Calculated properties

DFT-r2SCAN predicts that tetragonal mercuric telluride (P4₂/mnm, No. 136) has a unit cell volume (8 atoms) of 300.2 Å³ and a volume per atom of 37.52 Å³.